DFT results

## SrScO(BO3) (space group Pnma), calculated at 600 K
DFT (r2SCAN) results
lattice thermal conductivity (a): 2.2 W/(m K)
lattice thermal conductivity (b): 4.0 W/(m K)
lattice thermal conductivity (c): 2.2 W/(m K)

## YRhF6 (space group R-3), at 600 K
DFT (r2SCAN) results
lattice thermal conductivity (a): 1.3 W/(m K)
lattice thermal conductivity (b): 1.3 W/(m K)
lattice thermal conductivity (c): 2.0 W/(m K)